Simulation summary

We ran r2SCAN+rVV10 on Cs4Pt2O (C2/m) and found that its formation energy per atom is -0.42 eV atom⁻¹.